Simulation summary

- Ga2AlNP2 (space group No. 119), ε_[001] = -3%, uniaxial: r2SCAN mean strain normal to the load axis 1.008 %